DFT results

Au2Cu3NiBi2 (space group No. 38); HSE06; cell volume (Z = 2): 279.9 Å³
zinc blende niobium nitride; PET-OMAD-S (machine-learned potential); cell volume: 105.1 Å³; number of formula units Z: 4; volume per atom: 13.14 Å³